HSE06 predicts that BaEu2Cu6Al3 (C2/m) (+3.6% biaxial strain in the (010) plane, other dimensions held) has a D(E) averaged from about 0.4 eV below to about 0.4 eV above EF of 0.419 states/eV per atom, a spin polarisation near the Fermi level of -2.17 % and a maximum local spin moment of 6.983 Bohr magnetons.
TM predicts that Sc2IrAgAl4 (Amm2) (-1.5% biaxial strain in the (010) plane) has a D(E) averaged from about 0.2 eV below to about 0.2 eV above EF of 0.456 states/eV per atom.